{"formula": "monoclinic Cr5Ti", "sg": "C2/m", "xc": "WC", "density of states within about 0.2 eV of the Fermi energy [states/eV per atom]": 0.646}
{"formula": "β-HfMo2O8", "sg": "C2/c", "case": "F on O's site, site 8f at 0.09 0.11 0.58", "xc": "r2SCAN with HSE06 band edges", "remark": "further charges may be stable", "PL FWHM (300 K, hole capture, initial charge 0) [eV]": 0.67}
{"formula": "monoclinic La6GeAs2Se3", "sg": "C2/m", "xc": "r2SCAN+rVV10", "real part of the relative permittivity at 633 nm": 5.6, "imaginary part of the relative permittivity at 633 nm": 4.6}
{"formula": "orthorhombic MgCaBaSbP", "sg": "Cmc21", "case": "point defect V_Mg", "xc": "r2SCAN+rVV10 with HSE06 band edges", "remark": "further charges may be stable", "ε(+2/+3) − Ev [eV]": 0.08, "Ec − ε(+2/+3) [eV]": 1.22, "ε(-2/+2) − Ev [eV]": 0.16, "Ec − ε(-2/+2) [eV]": 1.14}
{"formula": "monoclinic PtIrBa4", "sg": "C2/c", "case": "193Ir nuclear gamma resonance (NGR) spectrum", "xc": "r2SCAN+rVV10", "δIS (Ir, rel. to Ir metal) [mm/s]": 2.97}
{"formula": "cubic Cu3AsF12", "sg": "Im-3m", "xc": "DFT-r2SCAN", "elastic shear modulus [GPa]": 33.8, "Young's modulus of elasticity [GPa]": 90.1, "Poisson's ratio σ": 0.33, "volumetric mass density [g cm⁻³]": 3.73, "bulk modulus −V(∂P/∂V) [GPa]": 90.6, "universal anisotropy factor AU": 2.2}
{"formula": "ilmenite-type MgSnO3", "sg": "R-3", "xc": "DFT-PBEsol", "Hill shear modulus [GPa]": 78.68, "E_VRH [GPa]": 201.4, "C11 [GPa]": 288.9, "C12 [GPa]": 124.2, "C13 [GPa]": 83.64, "C33 [GPa]": 228.9}
{"formula": "triclinic Sn4In7Zn4MoSb15I", "sg": "P1", "xc": "r2SCAN+rVV10", "ΔHf [eV atom⁻¹]": -0.05}
{"formula": "tetragonal GaInAg2S4", "sg": "I-4", "xc": "r2SCANh", "remark": "without LO-TO splitting", "maximum zone-center phonon frequency (no LO-TO splitting) [1/cm]": 351}
{"formula": "tetragonal AuAc2O2", "sg": "I4/mmm", "xc": "DFT-r2SCAN", "R at λ = 450 nm [%]": 18, "R at λ = 550 nm [%]": 12, "R at λ = 633 nm [%]": 6, "R at λ = 650 nm [%]": 6}
{"formula": "tetragonal GaVTi", "sg": "P4/nmm", "xc": "DFT-r2SCAN", "real part of the relative permittivity at 633 nm": 3.0, "imaginary part of the relative permittivity at 633 nm": 28}
{"formula": "Fm-3m LiBr(100) on Cmce Bi2TeO6(010)", "xc": "r2SCAN+rVV10", "interface separation energy [J/m²]": 0.792, "shortest film–substrate distance [Å]": 1.94, "interface dipole [eV]": -0.614}
{"formula": "YBCO (Ba2YCu3O7)", "xc": "PET-OMat, harmonic, on a structure that the potential relaxed and DFT didn't", "remark": "without LO-TO splitting", "maximum zone-center phonon frequency (no LO-TO splitting) [1/cm]": 555}
{"formula": "MnCo2NiN", "sg": "P4/mmm", "xc": "DFT-r2SCAN", "net magnetic moment μ [Bohr magnetons per atom]": 1.48}
{"formula": "orthorhombic Co7Ti2", "sg": "Fmmm", "xc": "BEEF-vdW", "remark": "doubtful: it includes the strain energy of another functional's geometry", "ΔHf [eV atom⁻¹]": -0.16}
{"formula": "monoclinic Bi2Se3O10", "sg": "C2/c", "case": "point defect Cl_O, at (0.21, 0.4, 0.02), Wyckoff 8f", "xc": "r2SCAN with HSE06 band edges", "unpaired electron count at charge +1": 0.00, "unpaired electron count at charge 0": 1, "unpaired electron count at charge -1": 0.00}